DFT results

* TaNbSe (#129): r2SCAN, from the Fermi surface direction-averaged plasma frequency 3.10 eV